{"compound": "Sc₆SbO₁₂", "space_group": "R-3, #148", "method": "r2SCAN meta-GGA", "unit cell volume (hexagonal axes, Z = 3) [Å³]": 649.2, "volume per atom [Å³]": 11.39}
{"compound": "In₂GaAlP₄", "space_group": "I-4, #82", "method": "PET-OMat-S+D3(BJ) (machine-learned potential)", "unit cell volume [Å³]": 362.8, "number of atoms in the cell": 16}